Simulation summary

Compound & Symmetry & Case & Method & Remark & Result & experimental value \\
\hline
silver tantalum sulfide AgTaS3 & Cmcm & N on the S site, 8f site, fractional coordinates 0, 0.33, 0.57 & DFT-HSE06 & - & transition level above valence band (+1/0) 0.36 eV; transition level below conduction band (+1/0) 0.03 eV & - \\
amorphous Zr2Al2O7 & - & interstitial N, mean over sites & DFT-r2SCAN & the same calculation in HSE06 failed its lab check; a learned potential made the glass & transition level above valence band (+1/0) 1.45 eV; transition level above valence band (0/-1) 1.67 eV; transition level above valence band (-1/-2) 2.53 eV; transition level above valence band (-2/-3) 2.01 eV; transition level above valence band (+1/-1) 1.56 eV; transition level above valence band (-1/-3) 2.27 eV & - \\
β-PbO & - & Tl on the Pb site & DFT-HSE06 & - & transition level above valence band (+1/-1) 0.98 eV; transition level below conduction band (+1/-1) 1.97 eV & - \\
TlLaGeSe4 & Pbca & vacancy on the Se sublattice, on the 8c site with fractional coordinates (0.09, 0.66, 0.7) & DD-RSH-CAM & further charges may be stable & transition level above valence band (+2/0) 0.73 eV; transition level below conduction band (+2/0) 1.49 eV & - \\
lanthanum tin sulfide La2SnS5 & Pbam & Sn interstitial & r2SCAN with HSE06 band edges & further charges may be stable & transition level above valence band (+2/+1) 0.57 eV; transition level below conduction band (+2/+1) 0.02 eV; transition level above valence band (+1/0) 0.59 eV; transition level below conduction band (+1/0) 0.01 eV & - \\
tetragonal BiOCl & - & Se on the Cl site & DFT-HSE06 & further charges may be stable & transition level above valence band (+3/+1) 0.79 eV; transition level below conduction band (+3/+1) 2.79 eV; transition level above valence band (+1/-1) 1.43 eV; transition level below conduction band (+1/-1) 2.15 eV & - \\
yttrium magnesium indium sulfide YMgInS4 & Imma & Li on the Mg site & r2SCAN with HSE06 band edges & - & transition level above valence band (+3/0) 0.46 eV; transition level below conduction band (+3/0) 1.26 eV; transition level above valence band (0/-1) 0.61 eV; transition level below conduction band (0/-1) 1.11 eV & - \\
ordered AlAs0.5P0.5 & P-4m2 & vacancy on the P sublattice & DFT-HSE06 & further charges may be stable & transition level above valence band (+3/+1) 0.42 eV; transition level below conduction band (+3/+1) 1.50 eV; transition level above valence band (+1/-1) 1.54 eV; transition level below conduction band (+1/-1) 0.38 eV & - \\
barium silver silicide Ba2AgSi3 & Fddd & interstitial H atom & DFT-HSE06 & - & transition level above valence band (+1/0) 0.16 eV; transition level below conduction band (+1/0) 0.01 eV & - \\
indium gallium fluoride In2GaF5 & C2/c & Mg on the Ga site & r2SCAN+rVV10 with HSE06 band edges & further charges may be stable & transition level above valence band (0/-1) 1.03 eV; transition level below conduction band (0/-1) 1.88 eV & - \\
1T-HfS2 & P-3m1 & Al on Hf's site & DD-RSH-CAM & further charges may be stable & transition level above valence band (+1/-1) 0.38 eV; transition level below conduction band (+1/-1) 1.70 eV & - \\
wurtzite AlN & P63mc & B on Al's site next to a vacancy of Al & DFT-HSE06 & B_Al–v_Al can rearrange into a lower defect & transition level above valence band (+1/0) 1.09 eV; transition level below conduction band (+1/0) 4.51 eV; transition level above valence band (0/-1) 2.01 eV; transition level below conduction band (0/-1) 3.59 eV; transition level above valence band (-1/-2) 2.49 eV; transition level below conduction band (-1/-2) 3.11 eV & - \\
Pb4O(BO3)(PO4) & P2_1/c & N on the O site, Wyckoff position 4e at (0.21, 0.72, 0.16) & DD-RSH-CAM & - & transition level above valence band (+3/0) 1.70 eV; transition level below conduction band (+3/0) 3.10 eV; transition level above valence band (0/-1) 1.86 eV; transition level below conduction band (0/-1) 2.95 eV & - \\
In2TeSe4 & I4/m & In on Se's site & r2SCAN+rVV10 with HSE06 band edges & - & transition level above valence band (+3/+2) 0.64 eV; transition level below conduction band (+3/+2) 1.41 eV; transition level above valence band (+2/+1) 0.72 eV; transition level below conduction band (+2/+1) 1.33 eV & - \\
21R-SiC & - & P on the Si site, Wyckoff position 3a (0, 0, 0.62) & DFT-HSE06 & - & transition level above valence band (+1/0) 2.67 eV; transition level below conduction band (+1/0) 0.07 eV & SiC (4H, P63mc): defect level below the conduction band 53 meV (for P, donor, dopant activation energy, ion-implanted); SiC (6H, P63mc): defect level below the conduction band 0.085 eV (for P, donor, shallower of two levels) \\
Ba13Sn8Si6As22 & I-42m & vacancy on the Ba sublattice, Wyckoff 16j, x = 0.13, y = 0.37, z = 0.58 & r2SCAN+rVV10 with HSE06 band edges & - & transition level above valence band (0/-1) 0.03 eV; transition level below conduction band (0/-1) 1.15 eV; transition level above valence band (-1/-2) 0.11 eV; transition level below conduction band (-1/-2) 1.07 eV & - \\
SrMg3TiN4 & I41/a & N vacancy, site 16f at 0.08 0.08 0.69 & DFT-HSE06 & - & transition level above valence band (0/-1) 2.97 eV; transition level below conduction band (0/-1) 0.62 eV & - \\
strontium aluminum oxide SrAl2O4 & P6_3 & interstitial H atom & DD-RSH-CAM & - & transition level above valence band (+1/-1) 5.73 eV; transition level below conduction band (+1/-1) 2.46 eV & - \\
HfSiO4 & I4_1/amd & F on the O site paired with a vacancy on the Si sublattice & PBE0 & F_O–v_Si(+1) can rearrange into a lower defect; the host may rearrange around F_O–v_Si(+1); the host may rearrange around F_O–v_Si(0); F_O–v_Si can rearrange into a lower defect & transition level above valence band (+1/0) 2.23 eV & - \\
Zn4B6O13 & I-43m & Mn on the Zn site & DFT-HSE06 & - & transition level above valence band (+1/0) 1.16 eV; transition level below conduction band (+1/0) 4.32 eV & - \\
barium titanium oxide Ba3Ti2O7 & Fmm2 & O interstitial & DD-RSH-CAM & - & transition level above valence band (+1/0) 1.59 eV; transition level below conduction band (+1/0) 3.44 eV; transition level above valence band (0/-2) 3.19 eV; transition level below conduction band (0/-2) 1.84 eV & - \\
ordered Mg0.25Cd0.25Zn0.5Te & I-42m & vacancy on the Te sublattice & DFT-HSE06 & - & transition level above valence band (+2/0) 1.02 eV; transition level below conduction band (+2/0) 1.22 eV; transition level above valence band (0/-2) 2.00 eV; transition level below conduction band (0/-2) 0.24 eV & - \\
brookite TiO2 & - & C on the O site, on the 8c site with fractional coordinates (0.18, 0.51, 0.35) & DFT-HSE06 & further charges may be stable & transition level above valence band (+4/-2) 3.13 eV; transition level below conduction band (+4/-2) 0.74 eV & - \\
In3AsP2 & Cc & S on the P site, Wyckoff position 4a (0.38, 0.42, 0.13) & r2SCAN+rVV10 with HSE06 band edges & - & transition level above valence band (+1/0) 1.06 eV; transition level below conduction band (+1/0) 0.01 eV & - \\